Simulation summary

According to r2SCAN+rVV10 with HSE06 band edges, a film of orthorhombic InGaN2(100) [wurtzite (11-20)] on tetragonal Zn3P2(001) has a VBM of InGaN2 relative to Zn3P2 of -0.99 eV and a CBM of InGaN2 relative to Zn3P2 of -0.57 eV.
According to r2SCAN+rVV10, a neutral O vacancy (next to 1 Fe) in Ba3FeO4 [R-3c, #167] (32-site supercell, all Δμ = 0 relative to the elemental phases) has a defect formation energy of 5.66 eV.
According to r2SCAN, CaYSeS [P4mm, #99] has a cell volume per atom of 23.2 Å³/atom.
At the r2SCAN level, Ba2CaC6O6N6 [R-3, #148] (T = 300 K) shows a median phonon mean free path for heat conduction of 23 nm, a median group velocity of heat-carrying phonons of 2.5 km s⁻¹ and a τ_median of heat-conducting phonons of 6.7 ps.
According to r2SCAN, La2FeRuSi2 [P-4m2, #115] has a heat of formation of -0.62 eV per atom.
At the r2SCAN+rVV10 and r2SCAN level, Rb2S2 (rubidium disulfide) [P-62m, #189] shows an elastic stiffness constant C11 of 32.4 GPa, an elastic stiffness constant C12 of 18.8 GPa, an elastic stiffness constant C13 of 14.4 GPa, an elastic stiffness constant C33 of 22.0 GPa and an elastic stiffness constant C44 of 11.7 GPa.
At the r2SCAN level, RbNaRuO3 [C2/c, #15] shows a cell volume per atom of 15.0 Å³/atom.
According to r2SCAN+rVV10 with HSE06 band edges, a Ge vacancy in Ga4GeSb2Te [I-42m, #121] (under the most favorable growth conditions for the defect) (remark: further charges may be stable) has a defect formation energy ΔHD,q (q = -1, EF = EV) of 2.30 eV and a defect formation energy ΔHD,q (q = -2, EF = EV) of 2.39 eV.
According to SevenNet-0 (machine-learned potential), Y3Zn2Ga [P4/mmm, #123] has a lowest zone-centre optic mode frequency (negative when imaginary) of 59.63 cm^-1.
At the r2SCAN level, Mg2Ni3Ge2 [R3m, #160] shows an interband part of Im ε(ω) at a photon energy of 0.5 eV of 67, an interband part of Im ε(ω) at a photon energy of 0.75 eV of 33, an interband part of Im ε(ω) at a photon energy of 1 eV of 24, an interband part of Im ε(ω) at a photon energy of 1.25 eV of 22, an interband part of Im ε(ω) at a photon energy of 1.5 eV of 13 and an interband part of Im ε(ω) at a photon energy of 2 eV of 10.
According to r2SCAN, Ca2CuIn8 [P4/mmm] has a bare plasma frequency ωpl of 5.95 eV, a √⟨v_F²⟩ of 9.00 ×10⁵ m/s, a figure of merit ρ0λ of 13.3 ×10⁻¹⁶ Ω m², a minimum unscreened plasma frequency of 5.08 eV, a maximum plasma energy ħω_p of 6.34 eV and a ρλ along the most favorable axis of 12.1 ×10⁻¹⁶ Ω m².
At the r2SCAN level, CuPt4Se8 [F-43m, #216] shows a DOS(EF) (with SOC) of 0.40 per eV per atom.
At the r2SCAN level, H migration by the interstitial mechanism in ZrSiO4 (zircon-type, charge +1) (remark: this method missed its lab check) shows an energy barrier to migration along [0 0 1] of 0.38 eV.
At the HSE06 + spin-orbit coupling level, electrons in Ca[B(OH)4]2·2H2O [P2/c] shows a highest power factor normalised by the relaxation time at room temperature of 3.1 ×10¹⁰ W/(m K² s), a highest power factor normalised by the relaxation time at 600 K of 8.5 ×10¹⁰ W/(m K² s) and a highest power factor normalised by the relaxation time at 900 K of 16 ×10¹⁰ W/(m K² s).
According to r2SCAN+U, BiMnO(PO4) [P-1, #2] has a bulk modulus K of 68 GPa.
According to r2SCAN, NaSm3GeS7 [P6_3, #173] has a conduction-band effective mass parallel to the ab plane of 1.2 m_0 and an electron effective mass along c of 0.64 m_0.
At the r2SCAN level, CuMg3Sn2S8 [Imm2, #44] shows an elastic stiffness constant C44 of 32.2 GPa, an elastic stiffness constant C55 of 24.6 GPa and an elastic stiffness constant C66 of 15.6 GPa.
According to r2SCAN, Sc2MoIr5B2 [P4/mbm, #127] has a scandium 3d density of states at the Fermi energy per eV per scandium atom of 0.16, a molybdenum 4d density of states at the Fermi energy per eV per molybdenum atom of 1.32, an iridium 5d density of states at the Fermi energy per eV per iridium atom of 0.44 and a boron 2p density of states at the Fermi energy per eV per boron atom of 0.15.
According to r2SCAN, NiCr2S4 [C2/m, #12] has a Weiss constant θ of -264 K and a speed of the fastest magnons of 27 km s⁻¹.
At the r2SCAN level, fcc iron [Fm-3m, #225] shows a volume-normalized absorption cross section of a small nanosphere in water (400–700 nm) of 18 μm²/μm³ and a volume-normalized absorption cross section of a small nanosphere in water (700–1350 nm) of 5.2 μm²/μm³.
According to HSE06, Ca7CrN6 [Pbcn, #60] has a computed Eg (direct) of 1.77 eV.
According to r2SCAN+U, Mn3V(PO4)6 [R3] has a bulk resistivity times mean free path along the axis where the product is largest of 177 ×10⁻¹⁶ Ω m² and a degree of spin polarization of the current of 98 %.
According to r2SCAN with HSE06 band edges, an As substitutional on Te in Ba3Te2O9 [P6_3/mmc, #194] (remark: further charges may be stable) has a zero-phonon line for electron capture in charge state 0 of 2.95 eV, a lattice relaxation energy for electron capture by the 0 charge state of 1.30 eV, an average phonon energy ⟨ħω⟩ for electron trapping at a defect of charge 0 of 50 meV, a lower limit of the Huang-Rhys parameter for electron capture at q = 0 of 26.0, a classical NMP barrier (e⁻ capture, initial charge state 0) of 0.52 eV and a vertical emission energy for radiative electron capture by the 0 state of 1.65 eV.
According to r2SCAN, Tm3Co2Ge4 [C2/m, #12] (remark: metallic, and in good metals electrons carry most of the heat) has a ratio of bulk modulus to shear modulus of 1.68, a longitudinal elastic wave velocity (vl) of 4.47 km s⁻¹, a speed of sound (transverse waves) of 2.58 km s⁻¹, a mean sound velocity vm of 2.86 km s⁻¹, a Debye temperature θD of 325 K and a minimum lattice thermal conductivity of 0.78 W m-1 K-1.